Calculated properties

We ran MACE-MPA-0 (machine-learned potential) on B6Mo2Nb3W in C2 and found that its lowest optical phonon at the zone centre (negative if imaginary) is 141.9 cm⁻¹.